Rb₂Cd(SeO₃)₂ (space group R3̄m), F on the O site (F_{O}) by r²SCAN with HSE06 band edges -> number of unpaired electrons in the +1 charge state 0.00, number of unpaired electrons in the 0 charge state 1, number of unpaired electrons in the -1 charge state 0.00
R-niobium(V) oxide, Ta on the Nb site (Ta_{Nb}) by r²SCAN with HSE06 band edges -> number of unpaired electrons in the +3 charge state 1, number of unpaired electrons in the +2 charge state 0.00, number of unpaired electrons in the 0 charge state 0.00
AgGaSiSe₄ (space group I4̄), Ga-on-Ag antisite (Ga_{Ag}) by r²SCAN+rVV10 with HSE06 band edges (remark: further charges may be stable) -> number of unpaired electrons in the +2 charge state 0.00, number of unpaired electrons in the +1 charge state 1, number of unpaired electrons in the 0 charge state 0.00
LiSr₂(CN₂)Br₃ (space group Fd3̄m), Na on the Sr site (Na_{Sr}) by r²SCAN with HSE06 band edges (remark: further charges may be stable) -> number of unpaired electrons in the 0 charge state 1, number of unpaired electrons in the -1 charge state 0.00